{"compound": "Ta2NaKO6", "space_group": "Fm-3m, cubic", "method": "PBEsol", "unit cell volume [Å³]": 500.6, "number of atoms in the cell": 40}
{"compound": "AuAgPd4Cr2", "space_group": "I4/mmm, tetragonal", "method": "HSE06", "unit cell volume [Å³]": 251.4, "number of atoms in the cell": 16}
{"compound": "ZnPb2SeS2", "space_group": "C2/c, monoclinic", "method": "PBEsol", "unit cell volume [Å³]": 562.0, "number of atoms in the cell": 24}
{"compound": "SnCaNaSbO6", "space_group": "R-3, rhombohedral", "method": "r2SCAN", "unit cell volume (hexagonal axes, Z = 6) [Å³]": 788.4, "volume per atom [Å³]": 13.14}